Calculated properties

crystal  space group  case  theory  remark  result
Cu5Sc6  Immm  -  r2SCAN meta-GGA  -  formation energy from the elements -0.19 eV atom⁻¹
Ba12In7Mg  R-3  -  r2SCAN meta-GGA  -  Fermi-level density of states 0.39 per eV per atom
Sr3Mg2Ga4  C2/m  -  r2SCAN meta-GGA  -  EFG tensor eigenvalue Vzz for Mg -0.80 ×10²¹ V/m²; EFG asymmetry parameter η at the Mg site 0.62; unsigned quadrupole coupling constant (QCC) of Mg 3.83 MHz; highest ν_NQR(Mg) 1.08 MHz
AsSbTe3  C2/m  -  r2SCAN+rVV10  -  mean phonon frequency ⟨ω⟩ for Sb atoms 98 cm-1; mean phonon frequency ⟨ω⟩ for As atoms 120 cm-1; mean phonon frequency ⟨ω⟩ for Te atoms 91 cm-1
PtRh4Ti5  P4/mmm  -  BLYP  -  electronic DOS in a window of about ±0.2 eV centered on the Fermi energy 1.204 states/eV per atom
AgInMg14  P4/mmm  -  r2SCAN meta-GGA  -  bulk modulus K 43 GPa
Li8O9Ta2  P-1  Dy_{Li} defect, 2i site at (0.29, 0.63, 0.05)  HSE06 hybrid DFT  further charges may be stable; 4f levels left out  (2+/+) level relative to the valence band maximum 4.70 eV; (2+/+) level's depth below the conduction band minimum 0.86 eV; (+/0) level relative to the valence band maximum 5.05 eV; (+/0) level's depth below the conduction band minimum 0.51 eV
Al12Si(110) surface  Im-3  Si-terminated, with Al beneath and, on the other side, Al-terminated, with 2 Al beneath  r2SCAN meta-GGA  -  mean specific surface energy 0.86 J m-2; half the trace of the mean surface stress tensor (tensile positive) 0.9 N/m
In3LaS6  P21/m  300 K  r2SCAN meta-GGA  -  frequency at which the normalised accumulated lattice thermal conductivity reaches 50% 37 cm-1; frequency at which the normalised accumulated lattice thermal conductivity reaches 90% 122 cm-1
MgS3Zn2  Imm2  S_{Zn} defect  HSE06 hybrid DFT  -  (−/2−) level relative to the valence band maximum 2.62 eV; (−/2−) level's depth below the conduction band minimum 1.07 eV
Y3Pd12Cu  P4/mmm  -  r2SCAN meta-GGA  -  4d-projected local density of states at the Fermi level per eV per yttrium atom 0.43; 4d-projected local density of states at the Fermi level per eV per palladium atom 0.61; 3d-projected local density of states at the Fermi level per eV per copper atom 0.40
Ge2MoV6  C2/m  -  r2SCAN meta-GGA  -  stiffness matrix element C11 317 GPa; stiffness matrix element C12 138 GPa; stiffness matrix element C13 162 GPa; stiffness matrix element C22 296 GPa; stiffness matrix element C23 151 GPa; stiffness matrix element C33 296 GPa
Ti6IrBi  Pm-3  at 6 GPa  vdW-DF-C09  -  V/N 15.9 Å³ per atom
C4H2N5O6Rb  Pc  -  r2SCAN+rVV10 and r2SCAN  signs depend on the cell's orientation  piezoelectric charge constant (d31) -3.2 pC/N; piezoelectric charge constant (d32) 5.5 pC/N; piezoelectric charge constant (d33) 0.7 pC/N; piezoelectric charge constant (d35) -3.9 pC/N
AgBaF4  Cmcm  -  r2SCAN meta-GGA  -  modulus of elasticity in shear 12.3 GPa; Young's modulus 33.4 GPa; Poisson coefficient 0.35; density 5.26 g/cm³; hydrostatic bulk modulus 29.7 GPa; universal anisotropic index 3.9
Hf3Si(110) surface  I-4  d_slab = 7.6 Å  DFT (PBEsol)  -  workfunction 3.55 eV